compound, symmetry, case, theory, remark, result, lab value
YNi2P2, "P4/nmm, tetragonal", -, r²SCAN, -, bulk modulus 154 GPa, -
BaNiS2, P4/nmm, -, r2SCAN+rVV10, -, largest atom-resolved magnetic moment 1.01 μ_B; volume magnetization μ0M 0.00 T; abs(P(EF)) 0.00 %; energy gain of the FM state over the most stable alternative spin configuration -52 meV per magnetic atom, -
C6H18N8O6Te2, "P-1, triclinic", -, r2SCAN+D3(BJ), doubtful: two programs disagree under rVV10, atomic volume 9.6 Å^3/atom, -
CaAu2F12, "C2, monoclinic", -, r2SCAN+rVV10, -, C44 8.0 GPa; C55 12.4 GPa; C66 6.6 GPa; C15 3.5 GPa; C25 -4.5 GPa; C35 -2.2 GPa, -
MgZn2-type ScRe2, -, -, r²SCAN, -, Tc with μ* = 0.10 4.6 K; Tc with μ* = 0.16 2.0 K, -
orthorhombic MgGeN2, "Pna2_1, orthorhombic", -, r²SCAN, -, hydrogenic donor binding energy 52.6 meV; effective donor Bohr radius aD 15.7 Å; ε_static (point-charge screening) 8.7, -
Ta6C3N, R3, -, r²SCAN, -, G-modulus 141 GPa; Young's modulus E 367 GPa; Poisson's ratio 0.30; calculated density 14.9 g/cm^3; hydrostatic bulk modulus 302 GPa; universal anisotropy 0.13, -
Yb5Si3, "P6_3/mcm, hexagonal", -, r²SCAN, -, principal EFG component Vzz at the Si site 2.76 ×10²¹ V/m²; silicon electric field gradient (EFG) asymmetry parameter 0.15, -
Mg3Se2S, "Cc, monoclinic", "hydrogen interstitial, at the chemical potential limit most favorable to the defect", r2SCAN+rVV10 with HSE06 band edges, -, defect formation energy at mid-gap 2.10 eV, -
corundum-type V2O3(10-11) slab, "R-3c, rhombohedral", 6.0 Å slab, BEEF-vdW, -, vacuum work function 4.32 eV, V2O3 (R-3c): work function = 4.9 eV (photoemission spectroscopy)
Y6C2NSe3, "C2/m, monoclinic", -, r²SCAN, -, C11 202 GPa; C12 61.3 GPa; C13 59.6 GPa; C22 202 GPa; C23 60.0 GPa; C33 203 GPa, -
MgZrRhAl, "F-43m, cubic", -, PET-OMat-S (machine-learned potential), -, "speed of sound (longitudinal, polycrystalline) 5.680 km/s; speed of sound (shear waves, polycrystal) 3.016 km/s; θD from the mean sound velocity 391.3 K", -